Formula & Symmetry & Functional & Result \\
\hline
Pt8Y3Ca & P3m1, No. 156 & r²SCAN & energy above the convex hull 87 meV per atom; cohesive energy Ec 6.07 eV per atom; total DOS at the Fermi energy 0.54 per eV per atom; bare Sommerfeld coefficient 15.4 mJ/(mol K²); calculated density 13.8 g/cm3; formation energy per atom including spin-orbit coupling -1.064 eV per atom \\
ZnPtHf2 & P4/mmm, No. 123 & r²SCAN & energy above the convex hull 109 meV per atom; cohesive energy Ec 5.59 eV per atom; total DOS at the Fermi energy 0.66 per eV per atom; bare Sommerfeld coefficient 6.24 mJ/(mol K²); calculated density 14.31 g/cm3; formation energy per atom including spin-orbit coupling -0.624 eV per atom \\
Al11Ca3 & Immm, No. 71 & r²SCAN & energy above the convex hull 14 meV per atom; cohesive energy Ec 3.49 eV per atom; total DOS at the Fermi energy 0.35 per eV per atom; bare Sommerfeld coefficient 11.6 mJ/(mol K²); calculated density 2.45 g/cm3 \\
Al3Zn4Ca2 & Cmce, No. 64 & r²SCAN & energy above the convex hull 95 meV per atom; cohesive energy Ec 2.55 eV per atom; total DOS at the Fermi energy 0.34 per eV per atom; bare Sommerfeld coefficient 7.20 mJ/(mol K²); calculated density 4.10 g/cm3 \\